Calculated properties

| Crystal | Symmetry | Method | Transverse speed of sound in a polycrystal [km/s] | Elastic Debye temperature [K] |
|---|---|---|---|---|
| Ti2CrN | P-3m1 | PBEsol | 3.509 | 510.1 |
| KRb3Tl4S4 | P3m1 | PBEsol | 1.248 | 129.7 |
| Ba2Zn4Si3GeO14 | Pm | MACE-MPA-0 (machine-learned potential) | 2.619 | 356.3 |
| Al5N3As2 | C2 | PET-MAD-S 1.6 (machine-learned potential) | 4.493 | 612.7 |
| MgHg2Zn2Te5 | C222 | PET-OMat-S (machine-learned potential) | 1.651 | 170.7 |
| Y2Ag2S2TeSe | P1 | r²SCAN | 2.227 | 255.4 |
| MnBe5Te6 | Cm | MACE-MPA-0 (machine-learned potential) | 2.538 | 290.2 |
| Ga6P5As | P31m | PBEsol | 3.402 | 410.7 |
| Lu2FeZnO6 | R-3 | PBEsol | 2.348 | 357.4 |